{"formula": "triclinic CH2N4", "sg": "P1", "xc": "r2SCAN+rVV10 shifted to the HSE06 gap", "lowest photon energy with direct absorption coefficient α_dir ≥ 1 μm⁻¹ [eV]": 7.01, "calculated offset of the absorption onset above the band gap [eV]": 0.48, "lowest photon energy with direct absorption coefficient α_dir ≥ 10 μm⁻¹ [eV]": 7.11, "α_direct at λ = 589 nm [per μm]": 0.00, "photovoltaic efficiency limit of a 0.5 μm film from direct optical transitions [%]": 0.0}
{"formula": "BaCdNiF6", "sg": "P-31c", "xc": "r2SCAN+U shifted to the HSE06 gap", "lowest photon energy with direct absorption coefficient α_dir ≥ 1 μm⁻¹ [eV]": 6.40, "calculated offset of the absorption onset above the band gap [eV]": 0.85, "lowest photon energy with direct absorption coefficient α_dir ≥ 10 μm⁻¹ [eV]": 7.48, "α_direct at λ = 589 nm [per μm]": 0.00, "photovoltaic efficiency limit of a 0.5 μm film from direct optical transitions [%]": 0.0}